When GeAs2Te4 in No. 160 (R3m order with 20% unlike pairs) is calculated with MACE-MPA-0 (machine-learned potential) (remark: doubtful: it includes the strain energy of another functional's geometry), the energy relative to the R-3m order with 40% unlike pairs is 3.287 meV/atom.